{"formula": "SbScO3", "sg": "R3m", "xc": "SevenNet-l3i5+D3(BJ) (machine-learned potential)", "unit cell volume (hexagonal axes) [Å³]": 221.2, "number of atoms in the cell": 15}
{"formula": "TiIrPt", "sg": "P6_3/mmc", "xc": "r²SCAN", "conventional cell volume [Å³]": 89.58, "number of atoms in the cell": 6}
{"formula": "Mo2CrIr5", "sg": "Amm2", "xc": "r²SCAN", "volume of the conventional unit cell (16 atoms) [Å³]": 228.0}
{"formula": "Tl2CdTaS2", "sg": "R3m", "xc": "r²SCAN+rVV10", "volume of the unit cell (hexagonal axes, Z = 3) [Å³]": 416.7}
{"formula": "TlCuBiCl6", "sg": "C2", "xc": "HSE06", "unit cell volume [Å³]": 577.7, "number of formula units Z": 2}
{"formula": "Ca11Zn4In9", "sg": "Cmmm", "xc": "r²SCAN", "volume of the conventional unit cell (48 atoms) [Å³]": 1262, "volume per atom [Å³]": 26.30}
{"formula": "Cs2CdPbBr6", "sg": "P4/mmm", "xc": "r²SCAN", "volume of the unit cell (10 atoms) [Å³]": 381.5}
{"formula": "HfFeCo4", "sg": "F-43m", "xc": "PBEsol", "cell volume V [Å³]": 290.7, "number of atoms in the cell": 24}